DFT results

| compound | space group | system | method | remark | result |
|---|---|---|---|---|---|
| LiAc(CN2)2 | P21/m | - | DFT-HSE06 | - | calculated band gap 4.48 eV |
| Mn3Pd5 | P4/mmm, no. 123 | - | DFT-r2SCAN | - | calculated band gap 0.00 eV |
| Ce3ZnAlS7 | P63, no. 173 | evaluated at temperature T = 300 K | DFT-r2SCAN | - | cubic forces at classical thermal displacements percent of harmonic 18; four phonon percent of heat carrying phonons scattering 7; tunnelling percent of conductivity 12 |
| Ga2AlP3 | Cm, no. 8 | neutral P vacancy defect (Vac_{P}) (site 4 of 6), supercell of 36 atoms | r²SCAN+D3(BJ) | - | calculated widest gap near the Fermi level 0.874 eV; calculated gap between filled and empty levels 0.118 eV |
| Y3Pt2Si2 | Cmcm, no. 63 | - | DFT-r2SCAN | - | shear modulus 58.8 GPa; Young's modulus 151 GPa; Poisson ratio 0.28; density 8.27 g/cm³; hydrostatic bulk modulus 115 GPa; universal anisotropy index 0.29 |
| BaB2S4 | Cc, no. 9 | - | r²SCAN+rVV10 | - | formation energy -1.17 eV per atom |
| Ga(010) bonded to TaN-terminated TaN(10−11) (tungsten carbide structure) | - | - | r²SCAN+rVV10 | - | work of separation 2.40 J/m²; work of adhesion (at most twice the metal's surface energy) 2.40 J/m²; spacing 1.95 Å |
| K2NaInSb2 | Cmce, no. 64 | - | r²SCAN+rVV10 | - | electron mass (along a) 0.24 m_e; electron mass (along c) 0.27 m_e; electron mass (along b) 0.40 m_e |
| LuPt2Al | P63/mmc, no. 194 | - | DFT-r2SCAN | - | formation energy -1.27 eV per atom |
| ZnRu(NH3)4(NO)(OH)Cl4 | Cmc21, no. 36 | - | r²SCAN+rVV10 shifted to the HSE06 gap | - | refractive index at long wavelengths 1.79; electronic permittivity 3.21; refractive index at 589 nm 1.83; birefringence at long wavelengths 0.178; birefringence at 589 nm 0.209; Abbe number 26 |
| ZnAl2GeN4 | I-42m, no. 121 | neutral Al vacancy defect (Vac_{Al}), under aluminum-rich conditions | DFT-r2SCAN | - | unrelaxed formation energy 10.20 eV; change of net moment 3 μB |
| Sr4LaAg5 | P4/mmm, no. 123 | - | DFT-r2SCAN | - | volume 29.3 Å³ per atom |
| YScCS(11-20) surface | R3m, no. 160 | 7.1 Å thin film | DFT-HSE06 | - | surface ionization energy 3.77 eV |
| GdIr2Si2(101) surface | P4/nmm, no. 129 | - | r²SCAN+rVV10 | - | surface energy 2.15 J/m² |
| Cu3Mg(OH)6Cl2 | P-3m1 | - | r²SCAN+rVV10 | - | exfoliation energy 45.1 meV/Å²; exfoliation energy 83 meV/atom; layer ionisation energy 5.52 eV; layer electron affinity 4.54 eV |
| Ca6Ag3N | P21/c, no. 14 | - | DFT-r2SCAN | - | states at the Fermi level per eV per atom of its element (Ca 3d) 0.39; states at the Fermi level per eV per atom of its element (Ag 4d) 0.016; states at the Fermi level per eV per atom of its element (N 2p) 0.11 |
| ordered Mg0.5Cd0.5Te | R3m, no. 160 | interstitial H atom (H_{i}) | DFT-HSE06 | - | transition level above valence band (+1/-1) 1.17 eV; transition level below conduction band (+1/-1) 1.05 eV |
| SiSb | C2/m, no. 12 | - | r²SCAN+rVV10 | - | mean Bader charge (Si) 0.06 e; mean Bader charge (Sb) -0.06 e |
| ordered NaGa0.5Al0.5O2 | I-4, no. 82 | - | DFT-r2SCAN | - | quadrupole coupling size (Al) 2.96 MHz; highest NQR line (Al) 0.889 MHz; field gradient Vzz (O) 5.51 ×10²¹ V/m²; field gradient's asymmetry (O) 0.22; quadrupole coupling size (O) 3.41 MHz; highest NQR line (O) 1.01 MHz |
| Al0.9375Ga0.0625N–Al0.3125Ga0.6875N heterointerface, pseudomorphic on AlN(0001) | - | - | HSE06 + spin-orbit coupling | this method failed a lab check: barrier for holes | hole barrier from the first layer into the second -0.599 eV |
| Na2PuBr5 | Cmcm, no. 63 | - | r²SCAN+U | - | electrons per atom (filled shells, Pu 6d) 1.8; electrons per atom (filled shells, Pu 5f) 5.3; band centre from the valence band top (filled shells, Pu 5f) -0.66 eV; electrons per atom (filled shells, Br 4p) 5.5; band centre from the valence band top (filled shells, Br 4p) -1.96 eV |
| MgYAlGe2 | P3m1 | As substituting for Ge (next to 1 Al, 3 Mg and 3 Y), 1 in 12 | DFT-PBEsol | doubtful | density of states within about 0.4 eV of the Fermi level 0.184 states/eV per atom |
| cubic BAs | F-43m, no. 216 | Be-vacancy pair (Be_{B}–Vac_{B}) | DFT-HSE06 | - | binding energy (positive if they attract) (Be_B(-1) + v_B(0) + h⁺ → Be_B–v_B(0)) 0.64 eV; binding energy (positive if they attract) (Be_B(-1) + v_B(0) → Be_B–v_B(-1)) 0.21 eV; binding energy (positive if they attract) (Be_B(-1) + v_B(-1) → Be_B–v_B(-2)) -0.08 eV; binding energy (positive if they attract) (Be_B(-1) + v_B(-2) → Be_B–v_B(-3)) -0.50 eV |
| (NH4)2ReF6 | P-3m1, no. 164 | - | r²SCAN+rVV10 | - | sizes of spin moments (with spin-orbit coupling, Re) 1.44 μB |